| Crystal | Symmetry | System | Method | Remark | Result |
|---|---|---|---|---|---|
| MnKFrBr4 | P2_1/m, #11 | - | r2SCAN+U+rVV10 | - | energy above the convex hull 44 meV atom⁻¹; volumetric mass density 4.24 g/cc; formation energy with SOC -1.677 eV/atom |
| ZnCd2Mg2O5 | Cm, #8 | - | MACE-MPA-0 (machine-learned potential) | - | atomic volume 14.0 Å³ per atom |
| CdAg2SiTe4 | I-42m, #121 | - | r2SCAN+rVV10 | - | maximum acousto-optic figure of merit M2 for longitudinal waves 45.80 10⁻¹⁵ s³/kg; maximum Brillouin figure of merit n⁷p²/(ρv) 363.4 10⁻⁹ m² s/kg; dn_avg/dP -5.34 10⁻³ per GPa; maximum stress-optic coefficient 76 per TPa |
| RbYIn2Cl6 | R3 | - | SevenNet-l3i5 (machine-learned potential) | - | atomic volume 37.5 Å³ per atom |
| Cu4W | I4/mmm, #139 | - | PBEsol | - | min. optical phonon freq. at Γ (imag. as negative) 93.63 cm-1; ρph(300 K) in the ab plane 6.292 μΩ-cm; c-axis resistivity due to electron-phonon scattering at room temperature 16.15 μΩ-cm; λep 0.267; electronic mean free path at room temperature 14.30 nm |
| UAgLiTe3 | Cmcm, #63 | - | r2SCAN+rVV10 | - | absolute value of the spin moment μS at the U site (SOC included) 2.06 μ_B |
| Bi2TbO4I | P4/mmm, #123 | - | r²SCAN | - | elastic tensor component C11 168 GPa; elastic tensor component C12 82.7 GPa; elastic tensor component C13 33.5 GPa; elastic tensor component C33 83.9 GPa; elastic tensor component C44 27.8 GPa; elastic tensor component C66 81.1 GPa |
| InTi2Hf3 | Cmmm, #65 | - | r²SCAN | - | min. optical phonon freq. at Γ (imag. as negative) 98.41 cm-1 |
| cubic scandium dodecaboride | - | - | r²SCAN | - | volume-normalized absorption cross section of a small nanosphere in water (400–700 nm) 10 μm²/μm³; volume-normalized absorption cross section of a small nanosphere in water (700–1350 nm) 16 μm²/μm³ |
| Ga2Li2ScCa | P-3m1, #164 | +1.5% biaxial strain in the (0001) plane | r²SCAN | without LO-TO splitting | top zone-centre optical mode 388 cm-1 |
| CaAl2Si2O8 | P-3c1 | (0001) surface | r²SCAN | - | surface ionisation energy 5.37 eV |
| Sr2Bi2O2S3 | C2/m | - | MACE-MPA-0+D3(BJ) (machine-learned potential) | - | atomic volume 22.3 Å³ per atom |